Calculations on BAs:Be ([Be] = 10^19.7 cm⁻³, growth temperature 900 °C, anion share 0.5) with VASP (PBEsol with hybrid band edges) yield a log₁₀ of the hole density in cm⁻³ of 19.70, an acceptor depth of 0.0474 eV and a thermodynamic supersaturation of 0.232 eV.

With our DFT code (r2SCAN), we obtain for ZnTe:Li ([Li] = 10^17.75 cm⁻³, growth temperature 1000 °C, anion share 0.2) a log₁₀ of the hole density in cm⁻³ of 18.14, a log₁₀ of the concentration of compensating charges in cm⁻³ of 15.31, a log10 concentration at the solubility limit (at./cm³) of 20.57 and a thermodynamic supersaturation of -0.855 eV.

Calculations on BP:Be ([Be] = 10^19 cm⁻³, growth temperature 1100 °C, anion share 0.5) with HSE (25% exact exchange, 33% in cubic BN) defect energies in mass action yield a log₁₀ of the hole density in cm⁻³ of 18.73 and a thermodynamic supersaturation of 0.123 eV.

Calculations on a crystal of WS2 with tantalum doping of 10^20.5 per cm³, thermally annealed at 425 °C following 600 °C growth at anion share 0.3 under hydrogen at 10^−3.5 bar with our DFT code (r2SCAN) (remark: hydrogen from H2 or its compound with the anion, whichever gives it the lower chemical potential) yield a log₁₀ of the hole density in cm⁻³ of 20.50 and a thermodynamic supersaturation of 0.0355 eV.

With VASP (PBEsol with hybrid band edges), we obtain for a crystal of GaSb with beryllium doping of 10^19.75 per cm³, thermally annealed at 550 °C following 550 °C growth at anion share 0.65 under hydrogen at 10^−0.5 bar a log₁₀ of the hole density in cm⁻³ of 19.75, a log₁₀ of the concentration of compensating charges in cm⁻³ of 15.68, a log10 concentration at the solubility limit (at./cm³) of 19.73 and a thermodynamic supersaturation of 0.00774 eV.

With VASP (PBEsol), we obtain for Ga-doped (10^20 cm⁻³) SiGe with x_Ge = 35% and a growth temperature of 500 °C a log₁₀ of the hole density in cm⁻³ of 20.00 and a thermodynamic supersaturation of 0.0659 eV.

Calculations on 10^20.15 cm⁻³ Al-doped 4H-SiC from growth at 2175 °C and anion share 1 with HSE06 defect energies in mass action yield a log₁₀ of the hole density in cm⁻³ of 19.14, a log10 concentration at the solubility limit (at./cm³) of 20.28 and a thermodynamic supersaturation of -0.117 eV.

Calculations on 10^19.4 cm⁻³ Ga-doped 4H-SiC from growth at 2200 °C and anion share 1 with VASP (PBEsol with hybrid band edges) yield a log₁₀ of the hole density in cm⁻³ of 15.86 and a thermodynamic supersaturation of -0.0546 eV.

With VASP (PBEsol with hybrid band edges), we obtain for CuGaSe2 (dopant: Mg, doping density: 10^17/cm³, growth: 950 °C at anion share 1 and Cu share 0.6) a log₁₀ of the hole density in cm⁻³ of 18.41 and a thermodynamic supersaturation of -1.19 eV.

Calculations on 10^17.5 cm⁻³ Al-doped 4H-SiC from growth at 1200 °C and anion share 1 with our DFT code (r2SCAN) yield a log₁₀ of the hole density in cm⁻³ of 17.09, a log10 concentration at the solubility limit (at./cm³) of 19.35 and a thermodynamic supersaturation of -1.04 eV.

With VASP (PBEsol with hybrid band edges), we obtain for SnSe:Ag ([Ag] = 10^15 cm⁻³, growth temperature 500 °C, anion share 1) a log₁₀ of the hole density in cm⁻³ of 19.00, an acceptor depth of 0.00916 eV, a log₁₀ of the concentration of compensating charges in cm⁻³ of 14.03 and a thermodynamic supersaturation of -0.679 eV.

Calculations on diamond (C), doped with 10^19 cm⁻³ B, grown at 1700 °C with VASP (PBEsol with hybrid band edges) yield a log₁₀ of the hole density in cm⁻³ of 16.64, a log10 concentration at the solubility limit (at./cm³) of 19.76 and a thermodynamic supersaturation of -0.515 eV.

Calculations on MoSe2:Nb ([Nb] = 10^20.7 cm⁻³, growth temperature 1100 °C, anion share 0.65) with our DFT code (r2SCAN) yield a log₁₀ of the hole density in cm⁻³ of 20.70, an acceptor depth of 0.0840 eV, a log10 concentration at the solubility limit (at./cm³) of 21.01 and a thermodynamic supersaturation of -0.214 eV.

Calculations on a crystal of SnS with lithium doping of 10^20.2 per cm³, thermally annealed at 275 °C following 600 °C growth at anion share 1 under hydrogen at 10^−2.5 bar with VASP (PBEsol with hybrid band edges) (remark: hydrogen from H2 or its compound with the anion, whichever gives it the lower chemical potential) yield a log₁₀ of the hole density in cm⁻³ of 20.20, an acceptor depth of 0.00139 eV, a log10 concentration at the solubility limit (at./cm³) of 20.22 and a thermodynamic supersaturation of -0.00812 eV.

With VASP (PBEsol), we obtain for GaSe:Mg ([Mg] = 10^17.5 cm⁻³, growth temperature 600 °C, anion share 0) a log₁₀ of the hole density in cm⁻³ of 5.450 and an acceptor depth of 0.0670 eV.

With VASP (PBEsol with hybrid band edges), we obtain for CdTe:Ag ([Ag] = 10^19.5 cm⁻³, growth temperature 900 °C, anion share 1) a log₁₀ of the hole density in cm⁻³ of 17.80 and a log₁₀ of the concentration of compensating charges in cm⁻³ of 19.05.

With our DFT code (r2SCAN), we obtain for GaP with 5% AlP, doped with 10^18.4 cm⁻³ Zn, grown at 1000 °C with anion share 0.55 and 10^−1 bar of hydrogen, annealed at 475 °C a log₁₀ of the hole density in cm⁻³ of 18.25, a log10 concentration at the solubility limit (at./cm³) of 20.34 and a thermodynamic supersaturation of -0.998 eV.

With VASP (PBEsol), we obtain for a crystal of GaAs with beryllium doping of 10^19.9 per cm³, thermally annealed at 550 °C following 1000 °C growth at anion share 0.75 under hydrogen at 10^−1 bar a log₁₀ of the hole density in cm⁻³ of 19.90, a log₁₀ of the concentration of compensating charges in cm⁻³ of 16.58, a log10 concentration at the solubility limit (at./cm³) of 20.93 and a thermodynamic supersaturation of -0.678 eV.

With VASP (PBEsol), we obtain for ZnTe:Cu ([Cu] = 10^17.5 cm⁻³, growth temperature 320 °C, anion share 1) a log₁₀ of the hole density in cm⁻³ of 17.41, a log10 concentration at the solubility limit (at./cm³) of 19.63 and a thermodynamic supersaturation of -0.519 eV.

Calculations on a crystal of GaP with zinc doping of 10^17.1 per cm³, thermally annealed at 475 °C following 800 °C growth at anion share 0.75 under hydrogen at 10^−1 bar with VASP (PBEsol with hybrid band edges) yield a log₁₀ of the hole density in cm⁻³ of 17.06, an acceptor depth of 0.0451 eV, a log₁₀ of the concentration of compensating charges in cm⁻³ of 15.18 and a thermodynamic supersaturation of -0.743 eV.

With VASP (PBEsol with hybrid band edges), we obtain for B-doped (10^20 cm⁻³) SiGe with x_Ge = 40% and a growth temperature of 750 °C a log₁₀ of the hole density in cm⁻³ of 20.00 and a thermodynamic supersaturation of 0.453 eV.

With VASP (PBEsol with hybrid band edges), we obtain for SnSe:Na ([Na] = 10^19.3 cm⁻³, growth temperature 570 °C, anion share 1) a log₁₀ of the hole density in cm⁻³ of 19.50, a log₁₀ of the concentration of compensating charges in cm⁻³ of 14.95 and a thermodynamic supersaturation of -0.307 eV.

With VASP (PBEsol with hybrid band edges), we obtain for CuI:Se ([Se] = 10^17 cm⁻³, growth temperature 200 °C, anion share 0.77) a log₁₀ of the hole density in cm⁻³ of 18.66, an acceptor depth of 0.375 eV and a thermodynamic supersaturation of 0.0748 eV.

Calculations on GaP:Be ([Be] = 10^19.72 cm⁻³, growth temperature 750 °C, anion share 0) with VASP (PBEsol) yield a log₁₀ of the hole density in cm⁻³ of 19.71, a log₁₀ of the concentration of compensating charges in cm⁻³ of 17.38 and a thermodynamic supersaturation of 0.0157 eV.